At the r2SCAN+rVV10 level, Ti5Te8 (C2/m, No. 12) shows a Fermi-level DOS including spin-orbit effects of 0.37 per eV per atom. According to r²SCAN, Ba2Pd6InSb (R-3m, No. 166) has a Fermi-level DOS including spin-orbit effects of 0.22 per eV per atom. According to r2SCAN+rVV10, ZrTi2Te6 (P-31m, No. 162) has a Fermi-level DOS including spin-orbit effects of 0.39 per eV per atom. According to r²SCAN, La2MgNi4Sn3 (P-4m2) has a Fermi-level DOS including spin-orbit effects of 0.66 per eV per atom.